DFT results

[HSE06] Y₀.₃₇₅La₀.₆₂₅VO₄ (I4₁/amd), randomly substituted solid solution: band gap from the valence band maximum to the conduction band edge near k = (0, 0, 0.19) = 4.66 eV
[HSE06] Zn₀.₂₅Cd₀.₇₅GeP₂ (I-42d), randomly substituted solid solution: Eg to the CB edge at the BZ-boundary k-point (0.5, 0.5, 0) = 1.94 eV, band gap from the valence band maximum to the conduction band edge near k = (0.14, 0, 1) = 2.02 eV